[HSE06 hybrid DFT] Au2Ga2MgY (P-3m1): density of states within about 0.2 eV of the Fermi energy = 0.389 states/eV per atom
[DFT (PBEsol)] AuCuSn (I4/mmm), +1.5% biaxial strain parallel to (001), zero out-of-plane strain: density of states within about 0.2 eV of the Fermi energy = 0.305 states/eV per atom, E_strained − E_unstrained = 5.289 meV/atom, direction-averaged in-plane stress σip (positive for tension) = 2.961 GPa